{"formula": "bismuth nickel gallium oxide Bi2NiGaO6", "sg": "R3", "xc": "r2SCAN+U", "isochoric heat capacity (50 K) [J/(mol K)]": 39, "isochoric heat capacity (100 K) [J/(mol K)]": 93, "isochoric heat capacity (200 K) [J/(mol K)]": 171, "isochoric heat capacity (298 K) [J/(mol K)]": 206, "isochoric heat capacity (600 K) [J/(mol K)]": 237, "isochoric heat capacity (1000 K) [J/(mol K)]": 245}
{"formula": "intermetallic NbRuGa", "sg": "P-62m", "xc": "r²SCAN", "energy above hull [meV/atom]": 96, "cohesive energy [eV/atom]": 5.63, "states at Fermi level [per eV per atom]": 0.44, "unenhanced Sommerfeld coefficient [mJ/(mol K²)]": 3.15, "density [g/cm³]": 9.45}
{"formula": "Pd5Al with 6 of 20 Pd atoms replaced by Ag", "xc": "r²SCAN", "volume change on forming from the elements [%]": -3.15, "heat of formation [eV/atom]": -0.434, "energy above competing phases [eV/atom]": 0.012}
{"formula": "4H-Ag", "sg": "P63/mmc", "xc": "r2SCAN, harmonic, at constant volume", "harmonic heat capacity at 298 K by r2SCAN [J/(mol K)]": 24.4, "experiment": "Ag (Fm-3m): heat capacity 25.5 J/(mol K) (293 K)"}
{"formula": "ordered CaGa2.5Al1.5", "sg": "P-4m2", "xc": "r²SCAN", "energy above hull [meV/atom]": 65, "cohesive energy [eV/atom]": 3.26, "states at Fermi level [per eV per atom]": 0.18, "unenhanced Sommerfeld coefficient [mJ/(mol K²)]": 2.15, "density [g/cm³]": 4.17}
{"formula": "Ti4SnC2Se", "sg": "P-6m2", "xc": "r²SCAN", "energy above hull [meV/atom]": 6, "cohesive energy [eV/atom]": 5.97, "states at Fermi level [per eV per atom]": 0.42, "unenhanced Sommerfeld coefficient [mJ/(mol K²)]": 7.84, "density [g/cm³]": 6.05, "formation energy with spin-orbit coupling [eV/atom]": -1.004}
{"formula": "intermetallic AuCu2", "sg": "Immm", "xc": "PBEsol", "lowest optical phonon at the zone centre (negative if imaginary) [cm⁻¹]": 114.5, "mean linear thermal expansion coefficient at 300 K [10⁻⁶/K]": 14.04, "mean Grüneisen parameter at 300 K": 2.361, "heat capacity at constant pressure at 300 K [J/(mol K)]": 74.52, "entropy at 298.15 K [J/(mol K)]": 112.56}
{"formula": "intermetallic WMo2Ni", "sg": "I4/mmm", "xc": "PBEsol+DMFT", "electronic heat capacity coefficient γ [mJ/(mol K²)]": 9.800}
{"formula": "C6H10S", "sg": "C2/c", "xc": "r2SCAN+rVV10", "vibrational entropy (50 K) [J/(mol K)]": 29, "vibrational entropy (100 K) [J/(mol K)]": 71, "vibrational entropy (200 K) [J/(mol K)]": 138, "vibrational entropy (298 K) [J/(mol K)]": 190, "vibrational entropy (600 K) [J/(mol K)]": 328, "vibrational entropy (1000 K) [J/(mol K)]": 473}
{"formula": "lanthanum manganese fluoride LaMnF5", "sg": "C2/c", "xc": "r2SCAN+U", "vibrational entropy (50 K) [J/(mol K)]": 25.2, "vibrational entropy (100 K) [J/(mol K)]": 72.1, "vibrational entropy (200 K) [J/(mol K)]": 153.3, "vibrational entropy (298 K) [J/(mol K)]": 212.8, "vibrational entropy (600 K) [J/(mol K)]": 327.6, "vibrational entropy (1000 K) [J/(mol K)]": 415.1}
{"formula": "Ba(NO3)Cl", "sg": "Pnma", "xc": "r²SCAN", "vibrational entropy (50 K) [J/(mol K)]": 22.2, "vibrational entropy (100 K) [J/(mol K)]": 62.4, "vibrational entropy (200 K) [J/(mol K)]": 121.8, "vibrational entropy (298 K) [J/(mol K)]": 162.0, "vibrational entropy (600 K) [J/(mol K)]": 245.4, "vibrational entropy (1000 K) [J/(mol K)]": 315.0}
{"formula": "intermetallic MgZn5Ga6", "sg": "P2/m", "xc": "r²SCAN", "energy above hull [meV/atom]": 109, "cohesive energy [eV/atom]": 2.11, "states at Fermi level [per eV per atom]": 0.32, "unenhanced Sommerfeld coefficient [mJ/(mol K²)]": 9.1, "density [g/cm³]": 6.56}
{"formula": "intermetallic CaPd6In", "sg": "P-6m2", "xc": "r²SCAN", "energy above hull [meV/atom]": 52, "cohesive energy [eV/atom]": 4.12, "states at Fermi level [per eV per atom]": 0.67, "unenhanced Sommerfeld coefficient [mJ/(mol K²)]": 12.72, "density [g/cm³]": 9.95}
{"formula": "ScCo6Ge4Si2", "sg": "P6/mmm", "xc": "r²SCAN", "energy above hull [meV/atom]": 58, "cohesive energy [eV/atom]": 4.70, "states at Fermi level [per eV per atom]": 0.36, "unenhanced Sommerfeld coefficient [mJ/(mol K²)]": 10.9, "density [g/cm³]": 7.66}
{"formula": "scandium zirconium titanium phosphide ScZrTi2P2", "sg": "I4mm", "case": "(100) slab, film 3.7 angstroms in thickness", "xc": "PBEsol+DMFT", "electronic heat capacity coefficient γ [mJ/(mol K²)]": 30.198}
{"formula": "rhodium silver telluride RhAgTe4", "sg": "P2/m", "case": "(100) slab, film 10.2 angstroms in thickness", "xc": "PBEsol+DMFT", "electronic heat capacity coefficient γ [mJ/(mol K²)]": 5.988}
{"formula": "La2Ge2VN5", "sg": "P-42_1m", "xc": "PET-MAD, harmonic, at constant volume, on a structure that the potential relaxed and DFT didn't", "harmonic heat capacity at 298 K by a learned potential [J/(mol K)]": 193}
{"formula": "intermetallic Mg3Ag4", "sg": "R-3", "xc": "r²SCAN", "energy above hull [meV/atom]": 12, "cohesive energy [eV/atom]": 2.55, "states at Fermi level [per eV per atom]": 0.26, "unenhanced Sommerfeld coefficient [mJ/(mol K²)]": 4.34, "density [g/cm³]": 6.70}
{"formula": "intermetallic Ca2Zn3Ga4Al", "sg": "P-4m2", "xc": "r²SCAN", "energy above hull [meV/atom]": 8, "cohesive energy [eV/atom]": 2.77, "states at Fermi level [per eV per atom]": 0.29, "unenhanced Sommerfeld coefficient [mJ/(mol K²)]": 6.8, "density [g/cm³]": 5.13}
{"formula": "PdAu2Ge4", "sg": "P2/m", "xc": "r²SCAN", "energy above hull [meV/atom]": 128, "cohesive energy [eV/atom]": 3.77, "states at Fermi level [per eV per atom]": 0.35, "unenhanced Sommerfeld coefficient [mJ/(mol K²)]": 5.74, "density [g/cm³]": 9.49, "formation energy with spin-orbit coupling [eV/atom]": -0.001}
{"formula": "Zn7Ga24O4N26", "sg": "Imm2", "xc": "r2SCAN, harmonic, at constant volume", "harmonic heat capacity at 298 K by r2SCAN [J/(mol K)]": 1098}
{"formula": "intermetallic Pt4CoNi", "sg": "P4/mmm", "case": "superlattice period 1 + 1", "xc": "PBEsol+DMFT", "electronic heat capacity coefficient γ [mJ/(mol K²)]": 68.46}
{"formula": "copper vanadium telluride Cu2VTe4", "sg": "P-42m", "xc": "PBEsol+DMFT", "electronic heat capacity coefficient γ [mJ/(mol K²)]": 12.040}
{"formula": "intermetallic LaScPd2Ga2", "sg": "P-3m1", "xc": "PBEsol+DMFT", "electronic heat capacity coefficient γ [mJ/(mol K²)]": 11.562}